Simulation summary

ZnPt3Y4 (Pmm2) | r2SCAN | Bader volume averaged over Y sites: 15.9 Å^3 | Bader volume averaged over Pt sites: 30.4 Å^3 | Bader volume averaged over Zn sites: 24.6 Å^3